| Compound | Symmetry | experiment | Theory | Result |
|---|---|---|---|---|
| Cr1 Mn1 Pt2 | I4/mmm | - | PBE | ρ 14.34 g/cm^3; energy relative to competing phases -12 meV atom⁻¹; E_coh 5.19 eV atom⁻¹; total DOS at the Fermi energy 0.67 per eV per atom |
| LiSmOSe | P4/nmm | - | PBE | ρ 5.82 g/cm^3; energy relative to competing phases 7 meV atom⁻¹ |
| TbH2 | Fm-3m | density = 7.4 g/cm³ (fluorite) | PBE | ρ 7.41 g/cm^3; energy relative to competing phases -23 meV atom⁻¹; total DOS at the Fermi energy 0.23 per eV per atom |
| LiMnNiSn | F-43m | - | r²SCAN | ρ 7.00 g/cm^3; E_coh 3.50 eV atom⁻¹; total DOS at the Fermi energy 0.251 per eV per atom |
| LiMn2NS | P4/mmm | - | r²SCAN | ρ 4.11 g/cm^3; energy relative to competing phases 168 meV atom⁻¹; E_coh 3.96 eV atom⁻¹ |
| LiVH2 | C2/m | - | r²SCAN | ρ 3.24 g/cm^3; energy relative to competing phases 78 meV atom⁻¹; E_coh 3.00 eV atom⁻¹; total DOS at the Fermi energy 0.18 per eV per atom |
| Co1 P1 S1 | Pca2₁ | Co1 P1 S1 (pyrite-type derivative): density = 5.08 g/cm³ (298 K, tetragonal, X-ray density) | r²SCAN | ρ 5.13 g/cm^3; energy relative to competing phases -90 meV atom⁻¹; E_coh 4.30 eV atom⁻¹ |
| H1 Os1 P1 Sr1 | P4/nmm | - | r2SCAN+rVV10 | ρ 7.53 g/cm^3; energy relative to competing phases 16 meV atom⁻¹; E_coh 4.87 eV atom⁻¹; total DOS at the Fermi energy 0.19 per eV per atom |